Computed values

With r2SCAN+rVV10, we obtain for ThTe [P-6m2] a total magnetic moment of 0.00 μB per formula unit.
Calculations on orthorhombic FeGaTeO6 [Cmmm] with r2SCAN+U yield a total magnetic moment of 0.00 μB/formula unit.